Simulation summary

When Cs2CeI4Cl2 in C2/m is calculated with r²SCAN+rVV10, the electron effective mass mn* (density of states) is 34 m_e, the conduction-band effective DOS at room temperature is 5.1e+21 per cm³, the spacing of the two lowest CBs is 0.13 eV, the effective mass (holes) is 1.9 m_e, the effective hole mass for density of states calculations is 5.5 m_e and the Nv at room temperature is 3.2e+20 per cm³.
We ran r²SCAN+rVV10 on TlPb2BrCl4 in C2/m and found that its electron effective mass mn* (density of states) is 0.56 m_e, its conduction-band effective DOS at room temperature is 1e+19 per cm³, its spacing of the two lowest CBs is 0.42 eV, its effective mass (holes) is 1.3 m_e, its effective hole mass for density of states calculations is 1.4 m_e and its Nv at room temperature is 4.1e+19 per cm³.
When SrNbSbO6 in P-31c is calculated with r²SCAN, the electron effective mass mn* (density of states) is 1.7 m_e, the conduction-band effective DOS at room temperature is 5.8e+19 per cm³, the spacing of the two lowest CBs is 0.00 eV, the effective mass (holes) is 6.8 m_e, the effective hole mass for density of states calculations is 11 m_e and the Nv at room temperature is 9.3e+20 per cm³.
We ran r²SCAN+U on CdNi4O8 in R-3m and found that its electron effective mass mn* (density of states) is 2.1 m_e, its conduction-band effective DOS at room temperature is 7.9e+19 per cm³, its energy difference from the first conduction band to the next with the same spin is 0.00 eV, its effective mass (holes) is 1.2 m_e, its effective hole mass for density of states calculations is 2.4 m_e and its Nv at room temperature is 9.3e+19 per cm³.
When C26H18F8N4O8 in P-1 is calculated with r²SCAN+rVV10, the electron effective mass mn* (density of states) is 7.2 m_e, the conduction-band effective DOS at room temperature is 4.9e+20 per cm³, the spacing of the two lowest CBs is 0.08 eV, the effective mass (holes) is 14 m_e, the effective hole mass for density of states calculations is 12 m_e and the Nv at room temperature is 1e+21 per cm³.
We ran r²SCAN+U+rVV10 on Tl2CdFeCl6 in P4mm and found that its electron effective mass mn* (density of states) is 0.35 m_e, its conduction-band effective DOS at room temperature is 5.3e+18 per cm³, its energy difference from the first conduction band to the next with the same spin is 0.66 eV, its effective mass (holes) is 15 m_e, its effective hole mass for density of states calculations is 7.3 m_e and its Nv at room temperature is 4.9e+20 per cm³.
We ran r²SCAN+rVV10 on C14H12N2O5 in P-1 and found that its electron effective mass mn* (density of states) is 11 m_e, its conduction-band effective DOS at room temperature is 9.7e+20 per cm³, its spacing of the two lowest CBs is 0.02 eV, its effective mass (holes) is 14 m_e, its effective hole mass for density of states calculations is 7.4 m_e and its Nv at room temperature is 5e+20 per cm³.
We ran r²SCAN+rVV10 on ordered K0.5Li0.5YCl4 in P2/m and found that its electron effective mass mn* (density of states) is 4.2 m_e, its conduction-band effective DOS at room temperature is 2.2e+20 per cm³, its spacing of the two lowest CBs is 0.51 eV, its effective mass (holes) is 6.9 m_e, its effective hole mass for density of states calculations is 12 m_e and its Nv at room temperature is 1.1e+21 per cm³.
When CoV3(PO4)6 in P1 is calculated with r²SCAN+U, the electron effective mass mn* (density of states) is 12 m_e, the conduction-band effective DOS at room temperature is 1.1e+21 per cm³, the energy difference from the first conduction band to the next with the same spin is 0.00 eV, the energy of the opposite-spin conduction band minimum above the CBM is 0.01 eV, the effective mass (holes) is 9.9 m_e and the effective hole mass for density of states calculations is 9.1 m_e.
When Tl2CoGeO6 in R3 is calculated with r²SCAN+U, the electron effective mass mn* (density of states) is 0.21 m_e, the conduction-band effective DOS at room temperature is 2.3e+18 per cm³, the energy difference from the first conduction band to the next with the same spin is 2.02 eV, the effective mass (holes) is 2.7 m_e, the effective hole mass for density of states calculations is 3.6 m_e and the Nv at room temperature is 1.7e+20 per cm³.
We ran r²SCAN+U on Bi2CrPaO6 in P1 and found that its electron effective mass mn* (density of states) is 5.9 m_e, its conduction-band effective DOS at room temperature is 3.6e+20 per cm³, its energy difference from the first conduction band to the next with the same spin is 0.04 eV, its effective mass (holes) is 3.5 m_e, its effective hole mass for density of states calculations is 9.2 m_e and its Nv at room temperature is 7e+20 per cm³.
When K2SrCeO4 in P2/m is calculated with r²SCAN, the electron effective mass mn* (density of states) is 22 m_e, the conduction-band effective DOS at room temperature is 2.5e+21 per cm³, the spacing of the two lowest CBs is 0.07 eV, the effective mass (holes) is 3.7 m_e, the effective hole mass for density of states calculations is 7.5 m_e and the Nv at room temperature is 5.2e+20 per cm³.